[PET-OMAD-S (machine-learned potential)] BAlPSb (P3m1): shear modulus (VRH average) = 48.80 GPa, Young's modulus (Voigt–Reuss–Hill average) = 123.4 GPa, second-order elastic constant C11 = 161.8 GPa, second-order elastic constant C12 = 58.30 GPa, second-order elastic constant C13 = 31.48 GPa, second-order elastic constant C33 = 220.4 GPa
[PET-OMAD-S (machine-learned potential)] B2 rubidium bromide: shear modulus (VRH average) = 9.55 GPa, Young's modulus (Voigt–Reuss–Hill average) = 24.08 GPa, second-order elastic constant C11 = 36.06 GPa, second-order elastic constant C12 = 7.16 GPa, second-order elastic constant C44 = 7.19 GPa, Hill-averaged Poisson ratio = 0.261; vs experimental value: RbBr (Fm-3m): Young's modulus 17 GPa (polycrystal, 298 K); RbBr (NaCl structure, Fm-3m): Poisson's ratio 0.298 (polycrystal, 298 K, Voigt-Reuss-Hill average of single-crystal constants, from single-crystal elastic constants); RbBr (rock salt, Fm-3m): shear modulus 6.35 GPa (single crystal, 300 K, Hill average of measured single-crystal constants, ultrasonic pulse)
[PET-OMat-S (machine-learned potential)] HfTi2NbN4 (P2/m): shear modulus (VRH average) = 135.9 GPa, Young's modulus (Voigt–Reuss–Hill average) = 347.7 GPa, Hill-averaged Poisson ratio = 0.280, polycrystalline P-wave velocity = 7.286 km s⁻¹, transverse wave speed cT in a polycrystalline solid = 4.031 km s⁻¹, Debye temperature from elastic constants = 610.5 K
[PET-OMAD-S (machine-learned potential)] BaB6 (Pm-3m): shear modulus (VRH average) = 147.7 GPa, Young's modulus (Voigt–Reuss–Hill average) = 332.2 GPa, second-order elastic constant C11 = 387.1 GPa, second-order elastic constant C12 = 27.88 GPa, second-order elastic constant C44 = 129.5 GPa, Hill-averaged Poisson ratio = 0.125; vs experimental value: Young's modulus 385.4 GPa (293 K)